{"formula": "tetragonal GdAgOSe", "sg": "P4/nmm, tetragonal", "xc": "HLE17", "remark": "another spin order may be lower", "net moment per formula unit [μB]": 7.0}
{"formula": "orthorhombic Zr₃VN", "sg": "Cmcm, orthorhombic", "xc": "DFT-PBE", "remark": "another spin order may be lower", "net moment per formula unit [μB]": 2.24}
{"formula": "La3Ti2N6", "sg": "I4/mmm", "xc": "DFT-PBE", "net moment per formula unit [μB]": 0.00}
{"formula": "tetragonal TiCo₂Sn", "sg": "I4/mmm, tetragonal", "xc": "r2SCAN+rVV10", "remark": "another spin order may be lower", "net moment per formula unit [μB]": 2.0}
{"formula": "KNa2PbF8", "sg": "P2/m", "xc": "DFT-r2SCAN", "net moment per formula unit [μB]": 0.00}
{"formula": "monoclinic TiV₂MoO₁₀", "sg": "P2₁, monoclinic", "xc": "r2SCAN+U", "net moment per formula unit [μB]": 0.00}
{"formula": "trigonal LaBi₂TiO₆", "sg": "P3m1, trigonal", "xc": "LDA+U", "remark": "another spin order may be lower", "net moment per formula unit [μB]": 0.93}
{"formula": "TlHf3V8O24", "sg": "P1", "xc": "DFT-HSE06", "net moment per formula unit [μB]": 5.00}
{"formula": "cubic CaCu₃Ge₄O₁₂", "sg": "Im3̄, cubic", "xc": "GAM", "net moment per formula unit [μB]": 3.0}
{"formula": "SrSc2SiO6", "sg": "C2/c", "xc": "DFT-r2SCAN", "net moment per formula unit [μB]": 0.00}
{"formula": "orthorhombic Mg₂Pd₃Au", "sg": "Cmmm, orthorhombic", "xc": "r2SCAN+rVV10", "net moment per formula unit [μB]": 0.00}
{"formula": "Ni7Ga3", "sg": "C2/m", "xc": "DFT-r2SCAN", "net moment per formula unit [μB]": 0.00}
{"formula": "tetragonal CsTaP₂", "sg": "I4̄2d, tetragonal", "xc": "DFT-r2SCAN", "net moment per formula unit [μB]": 0.00}
{"formula": "Cr3FeAl4", "sg": "P4/mmm", "xc": "LDA (VWN)", "remark": "not the ground state", "net moment per formula unit [μB]": 7.98}
{"formula": "rhombohedral Sc₂CBr₂", "sg": "R3̄m, rhombohedral", "xc": "r2SCAN+rVV10", "net moment per formula unit [μB]": 0.00}
{"formula": "NiVO3", "sg": "Cmcm", "xc": "DFT-PBEsol", "remark": "doubtful; other calculations of this phase find no net moment", "net moment per formula unit [μB]": 1.0}
{"formula": "hexagonal Ca₃PdAu₂Sn₃", "sg": "P6̄2m, hexagonal", "xc": "r2SCAN+rVV10", "net moment per formula unit [μB]": 0.00}
{"formula": "NbSeBr", "sg": "Imm2", "xc": "r2SCAN+rVV10", "net moment per formula unit [μB]": 0.00}
{"formula": "trigonal CsGaUBr₆", "sg": "P3̄1c, trigonal", "xc": "r2SCAN+U", "net moment per formula unit [μB]": 2.00}
{"formula": "Pr2Os3B5", "sg": "C2", "xc": "DFT-r2SCAN", "remark": "4f moments left out", "net moment per formula unit [μB]": 0.00}
{"formula": "Co5Pt2", "sg": "C2/m", "xc": "DFT-r2SCAN", "net moment per formula unit [μB]": 10.16}
{"formula": "rhombohedral GdYIr₃Ga", "sg": "R3m, rhombohedral", "xc": "PBEsol+SOC", "net moment per formula unit [μB]": 6.97}
{"formula": "monoclinic CsRb(SH)(SeH)", "sg": "P2/c, monoclinic", "xc": "r2SCAN+rVV10", "net moment per formula unit [μB]": 0.00}
{"formula": "FeF4", "sg": "Fdd2", "xc": "r2SCAN+U", "net moment per formula unit [μB]": 0.00}
{"formula": "orthorhombic MgMn₃STe₃", "sg": "Amm2, orthorhombic", "xc": "WC", "remark": "not the ground state", "net moment per formula unit [μB]": 15.00}
{"formula": "orthorhombic Er₇PtS₅", "sg": "Cmcm, orthorhombic", "xc": "DFT-r2SCAN", "remark": "4f moments left out", "net moment per formula unit [μB]": 0.00}
{"formula": "tetragonal NpAsTe", "sg": "P4/nmm, tetragonal", "xc": "HSE12s", "remark": "other calculations of this phase find no net moment", "net moment per formula unit [μB]": 3.8}
{"formula": "triclinic LuS₂", "sg": "P1̄, triclinic", "xc": "DFT-r2SCAN", "net moment per formula unit [μB]": 0.00}
{"formula": "trigonal Sr₄Re₆O₁₉", "sg": "P3̄m1, trigonal", "xc": "DFT-r2SCAN", "remark": "the magnetic order is undecided", "net moment per formula unit [μB]": 9.00}
{"formula": "hexagonal Er₃CuGa₂Al₃", "sg": "P6̄2m, hexagonal", "xc": "DFT-r2SCAN", "remark": "4f moments left out", "net moment per formula unit [μB]": 0.00}
{"formula": "monoclinic dicalcium hexaborate", "sg": "P2₁/c, monoclinic", "xc": "DFT-r2SCAN", "net moment per formula unit [μB]": 0.00}
{"formula": "monoclinic CaCuInTe₃", "sg": "Cm, monoclinic", "xc": "r2SCAN+rVV10", "net moment per formula unit [μB]": 0.00}